* cobalt boride (CoB) (Pnma), face: (1 0 1), rich: B: r²SCAN E_surf of the energetically preferred (101) termination in the B-rich limit 2.46 J m⁻², work function of the most stable (101) termination in the B-rich limit 5.08 eV